DFT results

We ran DFT (r2SCAN) on SrMo2O6 (Fm-3m) and found that its redness minus yellowness (a* − b*) is -7.
When Ti5Sn2Si (I4/mcm) is calculated with DFT (r2SCAN), the E_f is -0.56 eV atom⁻¹.
When W3NiP4 (R3m) (no spin) is calculated with DFT (r2SCAN), the E_f is -0.37 eV atom⁻¹.
When ZrScN2 (P4/mmm) (1 + 1 superlattice) is calculated with PBEsol+SOC (remark: doubtful: it includes the strain energy of another functional's geometry), the E_f is -2.09 eV atom⁻¹.
As measured, CdO (Fm-3m) has a Debye temperature of 255 K (NaCl structure, diffraction, divalent-ion scattering factors, X-ray Debye-Waller factors). We ran DFT (PBEsol) on CdO (cadmium oxide) (Fm-3m) and found that its Voigt-Reuss-Hill Poisson ratio ν_VRH is 0.349, its longitudinal wave velocity of the polycrystalline aggregate is 5.085 km/s, its aggregate shear-wave velocity VS is 2.448 km/s and its Debye temperature from elastic constants is 348.2 K.
When BaSiO3 (P212121) is calculated with DFT (r2SCAN) (remark: without LO-TO splitting), the highest-frequency Γ mode without LO–TO splitting is 1037 cm-1.
We ran DFT (r2SCAN) on LiVO2 (C2/m) and found that its atomic volume is 8.8 Å³/atom.
When PbLa2S4 (Pnma) is calculated with r²SCAN+rVV10, the wavenumber of the lowest optical phonon at the Γ point is -19 cm-1 and the frequency of the highest optical mode at the Γ point (LO–TO splitting included) is 317 cm-1.